Computed values

Compound  Symmetry  System  Functional  Result
C4H18Cl6Hg3N2O2S2  P-1  -  r2SCAN+rVV10  electron mass within layers 1.1 m_e; electron density of states mass 1.4 m_e; effective density of conduction states at 300 K 4e+19 per cm³; distance to the next conduction band 0.60 eV; hole mass 4.2 m_e; hole mass within layers 3.5 m_e
Zn2WO4  No. 15  cobalt at the zinc position  r2SCAN with HSE06 band edges  zero phonon line (hole capture at charge -1) 1.09 eV; relaxation energy (hole capture at charge -1) 0.80 eV; mean phonon energy (hole capture at charge -1) 20 meV; classical barrier to nonradiative capture (hole capture at charge -1) 0.03 eV